Task: estimate the PET-OMAD-S (machine-learned potential) result for SrZn2N2 in P-3m1, No. 164.
Answer: lowest optical phonon frequency at Γ (imaginary shown as negative) 130.9 cm⁻¹, average linear CTE at room temperature 10.10 ppm/K, CTE perpendicular to c at room temperature 9.571 ppm/K, linear thermal expansivity along c at room temperature 11.16 ppm/K, Grüneisen coefficient at a temperature of 300 K 1.348 and constant-pressure heat capacity at room temperature 108.60 J/(mol K)

Task: estimate the DFT-PBEsol result for Cr3Mo in Fm-3m.
Answer: average linear CTE at room temperature 6.169 ppm/K, Grüneisen coefficient at a temperature of 300 K 1.655, constant-pressure heat capacity at room temperature 92.08 J/(mol K) and entropy S at T = 298.15 K 97.12 J/(mol K)